Computed values

film of LaOF(100) (P4/nmm) on FeCo(110) (Pm-3m) by r²SCAN+rVV10 (remark: this method missed its lab check) => normal component of the film's electronic dielectric tensor 3.55
film of SrZrO3(001) (Pnma) on single-layer WSe2 by r²SCAN+rVV10 (remark: this method missed its lab check) => normal component of the film's electronic dielectric tensor 4.28